Simulation summary

| crystal | space group | theory | remark | result |
|---|---|---|---|---|
| magnesium zinc mercury oxide (Mg2Zn3HgO6) | C2 | MACE-MPA-0 (machine-learned potential) | - | volume of the unit cell 260.9 Å³; number of formula units Z 2 |
| Al2PTaO8 | Cmmm | DFT (r2SCAN) | - | volume of the unit cell 219.1 Å³; number of formula units Z 2 |
| Ta-Co compound TaCo | P6_3/mmc | EAM (force field) | - | volume of the unit cell (12 atoms) 172.1 Å³; volume per atom 14.34 Å³ |
| B2NAs | P-4m2 | DFT (PBEsol) | - | volume of the unit cell 37.83 Å³; number of formula units Z 1 |
| manganese titanium fluoride (MnTiF6) | P-1 | DFT (PBEsol) | doubtful | volume of the unit cell (8 atoms) 116.3 Å³ |
| Hf2InB | R-3m | DFT (r2SCAN) | - | volume of the unit cell (hexagonal axes, Z = 3) 226.7 Å³; volume per atom 18.89 Å³ |
| hafnium titanium nitride (Hf3TiN4) | R-3m | PET-MAD-S 1.6 (machine-learned potential) | - | volume of the unit cell (hexagonal axes) 267.1 Å³; number of formula units Z 3 |
| Pt-Ag compound PtAg15 | P-6m2 | r2SCAN+SOC | - | volume of the unit cell (16 atoms) 274.2 Å³ |
| Ru-Ir-Ni-Al compound Ru4IrNiAl6 | P4mm | r2SCAN+rVV10 | - | volume of the unit cell 155.6 Å³; number of atoms in the cell 12 |
| strontium beryllium silicide (Sr2BeSi3) | P3m1 | DFT (r2SCAN) | - | volume of the unit cell (6 atoms) 134.0 Å³ |
| Ag2Fe2ZrO5 | P-1 | r2SCAN+U | - | volume of the unit cell 759.0 Å³; number of formula units Z 6 |
| AgCrS2 | R-3m | DFT (r2SCAN) | - | volume of the unit cell (hexagonal axes) 466.6 Å³; number of atoms in the cell 24 |